DFT results

Calculations on S vacancy in BaBiBS4 in C2/m (site 4i at 0.34 0 0.95) with DD-RSH-CAM (remark: further charges may be stable) yield a (2+/0) thermodynamic transition level above the valence band edge of 2.06 eV, a (2+/0) thermodynamic transition level below the conduction band edge of 1.21 eV, a (0/2-) thermodynamic transition level above the valence band edge of 2.12 eV and a (0/2-) thermodynamic transition level below the conduction band edge of 1.14 eV.
Calculations on tetragonal Fe5VTi2B2 in P4/mbm, #127 with DFT (r2SCAN) yield a Ti 3d PDOS per atom integrated over occupied states of 2.9, a Ti 3d-band center vs. E_F (occupied states) of -2.11 eV, a V 3d PDOS per atom integrated over occupied states of 3.9, a V 3d-band center vs. E_F (occupied states) of -2.35 eV, a Fe 3d PDOS per atom integrated over occupied states of 6.9 and a Fe 3d-band center vs. E_F (occupied states) of -1.92 eV.
Calculations on monoclinic C3H5F5O2S in P2_1/c, #14 with r²SCAN+rVV10 yield a m_e* at 4° from a of 1.9 m0, an electron effective mass in a direction tilted 4 degrees from the perpendicular to the ab plane of 4.3 m0 and an effective mass of electrons along the crystallographic b axis of 7.2 m0.
Calculations on hexagonal SnCdEu in P6_3mc, #186 with DFT (r2SCAN) yield a V/N of 27.7 Å3/atom.
With sX-LDA, we obtain for rhombohedral AgCa2LiBr6 in R3, #146 (+1.5% uniaxial strain along [1-100]) a calculated bandgap of 4.40 eV.
With DFT (r2SCAN), we obtain for hexagonal PdRhLa2P2 in P-6m2, #187 an EFG V_zz (La) of -4.81 ×10²¹ V/m², an EFG asymmetry parameter η at the La site of 0.00, a magnitude of e²qQ/h at the La site of 24.0 MHz, a frequency of the uppermost La NQR line of 5.14 MHz, an EFG V_zz (Rh) of 12.9 ×10²¹ V/m² and an EFG asymmetry parameter η at the Rh site of 0.00.
Calculations on rhombohedral Rb3SbF6 in R3, #146 (-1% biaxial strain in the (0001) plane) with DFT-PBEsol yield a strain-induced change in total energy of 0.932 meV atom⁻¹ and a ⟨σ_∥⟩ (tension positive) of -0.565 GPa.
Calculations on amorphous Ti50Zr32La18 oxide with r²SCAN+rVV10 (remark: a learned potential made the glass) yield a material density of 4.98 g/cm3.
Calculations on orthorhombic Ga3Ag2 in Fdd2, #43 with DFT (r2SCAN) yield an ε′(633 nm) of -25 and an imaginary part of the relative permittivity at 633 nm of 28.
Calculations on a-Si0.6Al0.34Na0.06O1.74 with DFT (r2SCAN) (remark: a learned potential made the glass) yield a static dielectric constant ε_0 of 4.828.
Calculations on a nitrogen atom occupying an oxygen lattice site (N_O) (site 2 of 8) in monoclinic ZrHf3O8 in Pm, #6 (1 in 16) with hybrid DFT (HSE06) (remark: doubtful) yield a calculated widest DOS gap near the Fermi level E_F of 2.434 eV.
With DFT-PBEsol, we obtain for monoclinic Ti3KO6 in P2_1/m, #11 a longitudinal sound velocity v_l (polycrystalline) of 6.659 km/s, a polycrystalline transverse sound velocity of 3.654 km/s and a Debye temperature (elastic) of 532.1 K.
With DFT (r2SCAN), we obtain for monoclinic Li6Rb5B11O22 in C2, #5 (remark: signs depend on the cell's orientation) a second harmonic generation (SHG) coefficient d22 of 0.18 pm/V, a second harmonic generation (SHG) coefficient d16 of -0.13 pm/V, a second harmonic generation (SHG) coefficient d23 of -0.10 pm/V and a second harmonic generation (SHG) coefficient d14 of -0.07 pm/V.
Calculations on triclinic Ni3Ru3Mo2NbW3 in P-1, #2 with r²SCAN+rVV10 yield a V/N of 13.9 Å3/atom.
Calculations on monoclinic LaCm2N3 in C2/m, #12 with DFT (r2SCAN) yield a formation energy E_f calculated with spin–orbit coupling (SOC) of -1.538 eV per atom and a N(E_F) including spin-orbit coupling of 0.09 per eV per atom.
Calculations on Cu2MgV2O8 in C2/m with DFT (r2SCAN) yield a hole effective mass at 6° from the a* axis of 2.9 m0, a hole mass along the b-axis of 4.5 m0 and an effective mass of holes at 6° to the c-axis of 7.2 m0.
With revPBE, we obtain for RbOs2O6 in Fd-3m a net spin moment of 0.00 μB per atom.
Calculations on cubic Al20V2Eu in Fd-3m, #227 with DFT (r2SCAN) yield a mean atoms-in-molecules (AIM) charge on Eu of 1.06 e, a mean atoms-in-molecules (AIM) charge on V of -0.36 e and a mean atoms-in-molecules (AIM) charge on Al of -0.02 e.
Calculations on rhombohedral Ga5Co11Mn4 in R-3m, #166 with DFT (r2SCAN) yield a mean Bader basin volume V_Bader of Mn of 10.4 Å3, a mean Bader basin volume V_Bader of Co of 11.9 Å3 and a mean Bader basin volume V_Bader of Ga of 11.7 Å3.
Calculations on monoclinic YLuO3 in C2, #5 with DFT (r2SCAN) yield a maximum thickness-shear electromechanical coupling coefficient k² of 0.0 %, a highest transverse thin-film piezoelectric coefficient e_31,f of 0.04 C/m2 and a (e_31,f²/ε)_max of 0.01 GPa.
With r²SCAN with HSE06 band edges, we obtain for 6H-SiC(000-1) with a CaAg overlayer (remark: this method failed its lab check) an n-type SBH of 2.51 eV and a p-type SBH of 0.40 eV.
With r²SCAN + SOC, we obtain for mobile holes (h⁺) in orthorhombic Ba2BN2F in Pnma, #62 a maximum PF/τ at 300 K with a Seebeck coefficient of at least 100 μV/K in magnitude of 9.5 ×10¹⁰ W/(m K² s).
Calculations on CsRb2IrBr6 in Pmmn with r²SCAN+rVV10 yield a ΔE_hull of 69 meV atom⁻¹, a cohesive energy per atom of 3.21 eV per atom, a D_calc of 4.16 g/cm3 and a formation energy E_f calculated with spin–orbit coupling (SOC) of -1.312 eV per atom.
With HSE06 + SOC, we obtain for n-type carriers in trigonal Ge2As2Te5 in P-3m1, #164 a maximum PF/τ at 300 K with a Seebeck coefficient of at least 100 μV/K in magnitude of 15 ×10¹⁰ W/(m K² s) and a maximum PF/τ at 600 K with a Seebeck coefficient of at least 100 μV/K in magnitude of 76 ×10¹⁰ W/(m K² s).